Simulation summary

According to HSE06, an O–H defect pair (O_Se–Hᵢ) in 2H-tungsten diselenide (space group P6₃/mmc, #194) (remark: shallow levels aren't counted) has a highest stable charge of 1 e and a lowest stable charge of -1 e. According to HSE06, Al on In's site next to Si on In's site in bixbyite In2O3 (space group Ia-3) (remark: the host may rearrange around Al_In–Si_In(+3); shallow levels aren't counted) has a highest stable charge of 3 e. According to HSE06, Sb on Sn's site next to a vacancy of Sn in rutile SnO2 (space group P42/mnm) (remark: Sb_Sn–v_Sn(+1) can rearrange into a lower defect; the host may rearrange around Sb_Sn–v_Sn(+1); Sb_Sn–v_Sn can rearrange into a lower defect; shallow levels aren't counted) has a highest stable charge of 1 e. According to HSE06, As on Si's site next to interstitial N in 4H-SiC (space group P63mc) (remark: shallow levels aren't counted) has a highest stable charge of 2 e and a lowest stable charge of 0 e. According to HSE06, Ca on Hf's site next to N on O's site in monoclinic HfO2 (space group P21/c) (remark: the host may rearrange around Ca_Hf–N_O(+5); Ca_Hf–N_O(+5) may not be converged; shallow levels aren't counted) has a highest stable charge of 5 e. At the HSE06 level, a S–C defect pair (S_C–Cᵢ) in diamond (carbon) (remark: shallow levels aren't counted) shows a highest stable charge of 2 e. At the HSE06 level, a Si–vacancy defect pair (Si_Ga–V_In) in CuAu-type In₀.₅Ga₀.₅As (alloy with ordered site occupancy) (remark: Si_Ga–v_In can rearrange into a lower defect; shallow levels aren't counted) shows a highest stable charge of 0 e. According to HSE06, a Hf–Si defect pair (Hf_Al–Si_Al) in α-alumina (remark: shallow levels aren't counted) has a highest stable charge of 2 e. According to HSE06, Au on Si's site next to S on Si's site in diamond cubic Si (space group Fd-3m) (remark: shallow levels aren't counted) has a highest stable charge of 1 e and a lowest stable charge of -1 e. According to HSE06, Cu on Ga's site in zinc-blende GaAs (space group F-43m) (remark: shallow levels aren't counted) has a highest stable charge of 0 e and a lowest stable charge of -2 e. According to HSE06, a Ge–vacancy defect pair (Ge_Y–V_O) in C-type yttrium oxide (remark: shallow levels aren't counted) has a highest stable charge of 3 e and a lowest stable charge of -3 e. At the HSE06 level, a Fe–Ge defect pair (Fe_Ga–Ge_Ga) in monoclinic gallium oxide (remark: shallow levels aren't counted) shows a highest stable charge of 2 e and a lowest stable charge of 0 e. According to HSE06, a Be–vacancy defect pair (Be_Al–V_Al) in zinc blende aluminum arsenide (space group F4̄3m, #216) (remark: the host may rearrange around Be_Al–v_Al(0); Be_Al–v_Al can rearrange into a lower defect; shallow levels aren't counted) has a highest stable charge of 0 e. According to HSE06, O on N's site next to interstitial N in wurtzite AlN (space group P63mc) (remark: O_N–N_i(+3) is lower with its parts further apart; the host may rearrange around O_N–N_i(+3); shallow levels aren't counted) has a highest stable charge of 3 e.